Task: estimate the DFT (PBE) result for ReMn2 (Cmcm).
Answer: total magnetic moment 0.00 μB/formula unit

Task: estimate the r2SCAN+rVV10 result for ScIrS3 (No. 2).
Answer: total magnetic moment 0.00 μB/formula unit

Q: What does HSEsol give for MgHgSi2As4 (No. 82)?
A: The total magnetic moment is 0.00 μB/formula unit.

Task: estimate the DFT (r2SCAN) result for Na6Mn2FeO6 (C2/c).
Answer: total magnetic moment 0.00 μB/formula unit

Q: What does DFT (r2SCAN) give for BaAgSeF (No. 129)?
A: The total magnetic moment is 0.00 μB/formula unit.

Q: What does hybrid DFT (HSE06) give for CaMg2VO4 (No. 65) (remark: not the ground state)?
A: The total magnetic moment is 3.00 μB/formula unit.

Task: estimate the DFT (r2SCAN) result for ZnSiTe3 (No. 12).
Answer: total magnetic moment 0.00 μB/formula unit

Task: estimate the DFT (r2SCAN) result for Rh2Sb (No. 62).
Answer: total magnetic moment 0.00 μB/formula unit

Task: estimate the DFT (r2SCAN) result for Cr2MnZn (No. 99).
Answer: total magnetic moment 0.00 μB/formula unit

Task: estimate the r2SCAN+rVV10 result for NaTlF4 (No. 141).
Answer: total magnetic moment 0.00 μB/formula unit

Task: estimate the PBE+U result for Ba4La2Fe7O15 (No. 65) (remark: another spin order may be lower).
Answer: total magnetic moment 29.99 μB/formula unit

Q: What does DFT (r2SCAN) give for Cs2TeSe2 (No. 71)?
A: The total magnetic moment is 0.00 μB/formula unit.

Q: What does DFT (PBE) give for GdYV2O8 (No. 119)?
A: The total magnetic moment is 7.00 μB/formula unit.

Task: estimate the DFT (r2SCAN) result for YZn2MoO6 (Pca21).
Answer: total magnetic moment 0.00 μB/formula unit

Task: estimate the DFT (r2SCAN) result for LiSi11BO24 (No. 5).
Answer: total magnetic moment 0.00 μB/formula unit

Task: estimate the r2SCAN+rVV10 result for CdAsBr2 (No. 164).
Answer: total magnetic moment 0.00 μB/formula unit

Q: What does DFT (r2SCAN) give for V2Cd2C (P-3m1) (remark: the magnetic order is undecided)?
A: The total magnetic moment is 0.29 μB/formula unit.

Task: estimate the DFT (PBE) result for HoTaO4 (P2/c) (remark: 4f moments left out).
Answer: total magnetic moment 0.00 μB/formula unit

Task: estimate the DFT (r2SCAN) result for ZnReCl6 (No. 225).
Answer: total magnetic moment 0.00 μB/formula unit

Task: estimate the r2SCAN+rVV10 result for K2Zn3Sb3 (P63/mcm).
Answer: total magnetic moment 0.00 μB/formula unit

Task: estimate the LDA (VWN) result for CrPt12Zn3 (No. 123) (remark: another spin order may be lower).
Answer: total magnetic moment 2.04 μB/formula unit

Task: estimate the DFT-LDA result for SbVSe4 (P-6m2) (remark: another spin order may be lower).
Answer: total magnetic moment 0.84 μB/formula unit

Task: estimate the DFT (r2SCAN) result for MgRh3Al2 (No. 164).
Answer: total magnetic moment 0.00 μB/formula unit

Task: estimate the DFT (r2SCAN) result for Cd2ZnTeO6 (No. 14).
Answer: total magnetic moment 0.00 μB/formula unit

Q: What does B3LYP give for SrGe3Se4 (No. 160)?
A: The total magnetic moment is 0.00 μB/formula unit.

Q: What does DFT (r2SCAN) give for Sr2EuV2O8 (R-3m)?
A: The total magnetic moment is 7.00 μB/formula unit.

Q: What does r2SCAN+rVV10 give for Bi3GaSe6 (I41/amd)?
A: The total magnetic moment is 0.00 μB/formula unit.

Task: estimate the DFT (PBE) result for YNi5Sn (No. 62).
Answer: total magnetic moment 0.00 μB/formula unit

Q: What does r2SCAN+rVV10 give for AuSbTe (No. 156)?
A: The total magnetic moment is 0.00 μB/formula unit.

Task: estimate the DFT (PBEsol) result for MnRh (No. 221) (remark: other calculations of this phase find no net moment).
Answer: total magnetic moment 4.05 μB/formula unit

Q: What does DFT (r2SCAN) give for PdAg2 (No. 12)?
A: The total magnetic moment is 0.00 μB/formula unit.

Task: estimate the r2SCAN+rVV10 result for beta-OsP4 (No. 2).
Answer: total magnetic moment 0.00 μB/formula unit